With HSE06, we obtain for Mg2CdSnCl8 (space group No. 10) a calculated smallest valence-to-conduction band separation at the same k-point of 4.28 eV, a calculated band gap with SOC of 3.74 eV and a calculated direct gap E_g,dir with spin-orbit coupling included of 4.25 eV.
With HSE06, we obtain for NiCO3·5H2O (space group No. 2) a calculated smallest valence-to-conduction band separation at the same k-point of 5.53 eV.
Calculations on Rb3AuHCl (space group No. 11) with HSE06 yield a calculated smallest valence-to-conduction band separation at the same k-point of 3.27 eV, a calculated band gap with SOC of 3.13 eV and a calculated direct gap E_g,dir with spin-orbit coupling included of 3.18 eV.
Calculations on Zn2SiO4 phase II with r2SCAN yield a calculated smallest valence-to-conduction band separation at the same k-point of 3.49 eV. In experiments on Zn2SiO4 (willemite, R-3), the band gap is 5.4 eV.